First-principles data

manganese zinc nitride (Mn₃Zn₂N) (No. 213)
functional: r²SCAN
ΔE_hull: 22 meV per atom
cohesion energy: 3.19 eV per atom
total DOS at the Fermi energy: 0.45 per eV per atom
band-structure Sommerfeld coefficient γ_band: 6.30 mJ/(mol K²)
crystal density: 7.19 g cm⁻³

Sr-Pt-Cu-Al compound SrPtCuAl₅ (No. 44)
functional: r²SCAN
ΔE_hull: 9 meV per atom
cohesion energy: 4.27 eV per atom
total DOS at the Fermi energy: 0.26 per eV per atom
band-structure Sommerfeld coefficient γ_band: 4.88 mJ/(mol K²)
crystal density: 5.43 g cm⁻³
energy of formation including the spin-orbit interaction: -0.597 eV per atom

thallium chromium selenide (Tl₅CrSe₄) (No. 12)
functional: r²SCAN+rVV10
ΔE_hull: 57 meV per atom
cohesion energy: 3.12 eV per atom
total DOS at the Fermi energy: 0.02 per eV per atom
band-structure Sommerfeld coefficient γ_band: 0.5 mJ/(mol K²)
crystal density: 8.33 g cm⁻³
energy of formation including the spin-orbit interaction: -0.437 eV per atom

V2Fe5SiB2 (P4/mbm)
functional: r²SCAN
ΔE_hull: 184 meV per atom
cohesion energy: 5.25 eV per atom
total DOS at the Fermi energy: 0.28 per eV per atom
band-structure Sommerfeld coefficient γ_band: 6.6 mJ/(mol K²)
crystal density: 7.39 g cm⁻³

barium nickel gallium silicide (Ba₂Ni₄Ga₃Si) (No. 115)
functional: r²SCAN
ΔE_hull: 156 meV per atom
cohesion energy: 3.91 eV per atom
total DOS at the Fermi energy: 0.62 per eV per atom
band-structure Sommerfeld coefficient γ_band: 14.5 mJ/(mol K²)
crystal density: 6.23 g cm⁻³

Cu₆TiGeS₈ (No. 216)
functional: r²SCAN
ΔE_hull: 24 meV per atom
cohesion energy: 4.05 eV per atom
total DOS at the Fermi energy: 0.90 per eV per atom
band-structure Sommerfeld coefficient γ_band: 34.1 mJ/(mol K²)
crystal density: 4.33 g cm⁻³

Pt-Cu-Al compound Pt₄Cu₅Al (No. 2)
functional: r²SCAN
ΔE_hull: 29 meV per atom
cohesion energy: 4.96 eV per atom
total DOS at the Fermi energy: 0.34 per eV per atom
band-structure Sommerfeld coefficient γ_band: 7.9 mJ/(mol K²)
crystal density: 14.12 g cm⁻³
energy of formation including the spin-orbit interaction: -0.359 eV per atom

Ba-Sr compound Ba₇Sr₂ (No. 189)
functional: r²SCAN
ΔE_hull: 7 meV per atom
cohesion energy: 2.00 eV per atom
total DOS at the Fermi energy: 1.01 per eV per atom
band-structure Sommerfeld coefficient γ_band: 21.51 mJ/(mol K²)
crystal density: 3.27 g cm⁻³

calcium manganese vanadium oxide (CaMn₃V₄O₁₂) (No. 204)
functional: r²SCAN
ΔE_hull: 1 meV per atom
cohesion energy: 5.80 eV per atom
total DOS at the Fermi energy: 0.48 per eV per atom
band-structure Sommerfeld coefficient γ_band: 22.8 mJ/(mol K²)
crystal density: 4.98 g cm⁻³

V3Te4 (P63/m)
functional: r²SCAN+rVV10
ΔE_hull: 68 meV per atom
cohesion energy: 4.07 eV per atom
total DOS at the Fermi energy: 0.43 per eV per atom
band-structure Sommerfeld coefficient γ_band: 7.14 mJ/(mol K²)
crystal density: 6.05 g cm⁻³
energy of formation including the spin-orbit interaction: -0.522 eV per atom

Ag₄SF₂ (No. 11)
functional: r²SCAN
ΔE_hull: 47 meV per atom
cohesion energy: 3.01 eV per atom
total DOS at the Fermi energy: 0.014 per eV per atom
band-structure Sommerfeld coefficient γ_band: 0.21 mJ/(mol K²)
crystal density: 6.85 g cm⁻³

Mg-Ni-Sn compound Mg₅Ni₆Sn (No. 65)
functional: r²SCAN
ΔE_hull: 54 meV per atom
cohesion energy: 3.45 eV per atom
total DOS at the Fermi energy: 0.57 per eV per atom
band-structure Sommerfeld coefficient γ_band: 16.2 mJ/(mol K²)
crystal density: 5.87 g cm⁻³
energy of formation including the spin-orbit interaction: -0.139 eV per atom

Ag14ZnAl (Amm2)
functional: r²SCAN
ΔE_hull: 21 meV per atom
cohesion energy: 2.83 eV per atom
total DOS at the Fermi energy: 0.32 per eV per atom
band-structure Sommerfeld coefficient γ_band: 12.0 mJ/(mol K²)
crystal density: 9.81 g cm⁻³

Ni₆B₂As (No. 71)
functional: r²SCAN
ΔE_hull: 82 meV per atom
cohesion energy: 5.00 eV per atom
total DOS at the Fermi energy: 0.54 per eV per atom
band-structure Sommerfeld coefficient γ_band: 11.34 mJ/(mol K²)
crystal density: 8.51 g cm⁻³

Ba2Ir2In (Immm)
functional: r²SCAN
ΔE_hull: 116 meV per atom
cohesion energy: 4.48 eV per atom
total DOS at the Fermi energy: 0.45 per eV per atom
band-structure Sommerfeld coefficient γ_band: 5.35 mJ/(mol K²)
crystal density: 9.51 g cm⁻³
energy of formation including the spin-orbit interaction: -0.319 eV per atom

potassium vanadium molybdenum fluoride (K₂V₃MoF₁₂) (No. 166)
functional: r²SCAN+U
ΔE_hull: 30 meV per atom
total DOS at the Fermi energy: 0.08 per eV per atom
band-structure Sommerfeld coefficient γ_band: 3.4 mJ/(mol K²)
crystal density: 3.03 g cm⁻³

Ag₃TeS₃ (No. 11)
functional: r²SCAN
ΔE_hull: 87 meV per atom
cohesion energy: 2.83 eV per atom
total DOS at the Fermi energy: 0.27 per eV per atom
band-structure Sommerfeld coefficient γ_band: 4.41 mJ/(mol K²)
crystal density: 5.57 g cm⁻³
energy of formation including the spin-orbit interaction: -0.010 eV per atom

ZrNbW14 (Cmmm)
functional: r²SCAN
ΔE_hull: 53 meV per atom
cohesion energy: 7.72 eV per atom
total DOS at the Fermi energy: 0.37 per eV per atom
band-structure Sommerfeld coefficient γ_band: 13.8 mJ/(mol K²)
crystal density: 17.58 g cm⁻³
energy of formation including the spin-orbit interaction: 0.015 eV per atom

Gd-Co compound Gd₃Co (No. 62)
functional: r²SCAN
ΔE_hull: 26 meV per atom
cohesion energy: 4.21 eV per atom
total DOS at the Fermi energy: 0.72 per eV per atom
band-structure Sommerfeld coefficient γ_band: 6.80 mJ/(mol K²)
crystal density: 8.24 g cm⁻³
experiment: density = 8.29 g/cm³ (Fe3C type, single crystal, X-ray density, single-crystal X-ray diffraction)

Ti₃Pd₃GeSi₂ (No. 189)
functional: r²SCAN
ΔE_hull: 43 meV per atom
cohesion energy: 5.18 eV per atom
total DOS at the Fermi energy: 0.53 per eV per atom
band-structure Sommerfeld coefficient γ_band: 11.25 mJ/(mol K²)
crystal density: 7.24 g cm⁻³

Ti-Ir-Zn compound TiIr₆Zn₅ (No. 65)
functional: r²SCAN
ΔE_hull: 42 meV per atom
cohesion energy: 4.97 eV per atom
total DOS at the Fermi energy: 0.37 per eV per atom
band-structure Sommerfeld coefficient γ_band: 10.4 mJ/(mol K²)
crystal density: 15.45 g cm⁻³
energy of formation including the spin-orbit interaction: -0.387 eV per atom

La-Mg-Ni compound La₄MgNi (No. 216)
functional: r²SCAN
ΔE_hull: 2 meV per atom
cohesion energy: 3.85 eV per atom
total DOS at the Fermi energy: 0.95 per eV per atom
band-structure Sommerfeld coefficient γ_band: 13.44 mJ/(mol K²)
crystal density: 5.82 g cm⁻³

Y8AsP4S3 (R-3m)
functional: r²SCAN
ΔE_hull: 2 meV per atom
cohesion energy: 5.72 eV per atom
total DOS at the Fermi energy: 0.28 per eV per atom
band-structure Sommerfeld coefficient γ_band: 10.6 mJ/(mol K²)
crystal density: 4.64 g cm⁻³

manganese palladium phosphide (MnPdP) (No. 189)
functional: r²SCAN
ΔE_hull: 63 meV per atom
cohesion energy: 4.06 eV per atom
total DOS at the Fermi energy: 0.41 per eV per atom
band-structure Sommerfeld coefficient γ_band: 2.88 mJ/(mol K²)
crystal density: 7.79 g cm⁻³

YUAsO (No. 129)
functional: r²SCAN
ΔE_hull: 439 meV per atom
cohesion energy: 5.70 eV per atom
total DOS at the Fermi energy: 0.59 per eV per atom
band-structure Sommerfeld coefficient γ_band: 5.52 mJ/(mol K²)
crystal density: 8.55 g cm⁻³
energy of formation including the spin-orbit interaction: -1.870 eV per atom

Ca-Co-In compound CaCo₂In₉ (No. 191)
functional: r²SCAN
ΔE_hull: 51 meV per atom
cohesion energy: 2.87 eV per atom
total DOS at the Fermi energy: 0.31 per eV per atom
band-structure Sommerfeld coefficient γ_band: 8.8 mJ/(mol K²)
crystal density: 7.22 g cm⁻³

Nb3Si2 (P4/mbm)
functional: r²SCAN
ΔE_hull: 16 meV per atom
cohesion energy: 6.43 eV per atom
total DOS at the Fermi energy: 0.66 per eV per atom
band-structure Sommerfeld coefficient γ_band: 7.75 mJ/(mol K²)
crystal density: 7.01 g cm⁻³

cobalt nickel silicide (CoNiSi₄) (No. 166)
functional: r²SCAN
ΔE_hull: 0.0 meV per atom
cohesion energy: 5.10 eV per atom
total DOS at the Fermi energy: 0.17 per eV per atom
band-structure Sommerfeld coefficient γ_band: 2.40 mJ/(mol K²)
crystal density: 5.03 g cm⁻³

Pd4Pt4Zn (I4/mmm)
functional: r²SCAN
ΔE_hull: 23 meV per atom
cohesion energy: 4.68 eV per atom
total DOS at the Fermi energy: 1.12 per eV per atom
band-structure Sommerfeld coefficient γ_band: 23.85 mJ/(mol K²)
crystal density: 15.74 g cm⁻³
energy of formation including the spin-orbit interaction: -0.167 eV per atom

Sc-Mg-Ir-Al compound Sc₂MgIr₄Al (No. 123)
functional: r²SCAN
ΔE_hull: 23 meV per atom
cohesion energy: 6.17 eV per atom
total DOS at the Fermi energy: 0.33 per eV per atom
band-structure Sommerfeld coefficient γ_band: 6.16 mJ/(mol K²)
crystal density: 12.36 g cm⁻³
energy of formation including the spin-orbit interaction: -0.910 eV per atom

lanthanum platinum aluminum germanide (LaPtAl₂Ge) (No. 107)
functional: r²SCAN
ΔE_hull: 0.0 meV per atom
cohesion energy: 5.18 eV per atom
total DOS at the Fermi energy: 0.25 per eV per atom
band-structure Sommerfeld coefficient γ_band: 2.95 mJ/(mol K²)
crystal density: 7.64 g cm⁻³
energy of formation including the spin-orbit interaction: -1.041 eV per atom

Ta-Co-Rh compound TaCoRh₂ (No. 123)
functional: r²SCAN
ΔE_hull: 12 meV per atom
cohesion energy: 6.35 eV per atom
total DOS at the Fermi energy: 0.51 per eV per atom
band-structure Sommerfeld coefficient γ_band: 4.80 mJ/(mol K²)
crystal density: 13.34 g cm⁻³
energy of formation including the spin-orbit interaction: -0.464 eV per atom